Simulation summary

monoclinic BaSeF in No. 12; r2SCAN+rVV10; electric field gradient Vzz at Ba: 6.55 ×10²¹ V/m²; EFG asymmetry parameter η at the Ba site: 0.63; absolute value of the nuclear quadrupole coupling constant of barium: 37.4 MHz; max. NQR freq. (Ba): 19.9 MHz; electric field gradient Vzz at Se: 61.0 ×10²¹ V/m²; EFG asymmetry parameter η at the Se site: 0.09